Computed values

When C15 LaRh2 (Fd-3m) is calculated with revPBE+D3, the conventional cell volume (24 atoms) is 433.7 Å³.